DFT results

r²SCANh, of the electrons alone, at long wavelengths predicts that Mo4 O8 Si1 in No. 216 has a n_max − n_min of 0.000 and an index of refraction (n) of 2.462.
r²SCAN+U, of the electrons alone, at long wavelengths gives O11 V2 W2 in No. 2 a n_max − n_min of 0.458 and an index of refraction (n) of 2.334.
r²SCAN, of the electrons alone, at long wavelengths predicts that Ga2 Nb3 O12 Ta1 in No. 12 has a n_max − n_min of 0.584 and an index of refraction (n) of 2.647.
HSE06, of the electrons alone, at long wavelengths gives As4 Ge1 Si1 Zn2 in No. 82 a n_max − n_min of 0.044 and an index of refraction (n) of 3.329.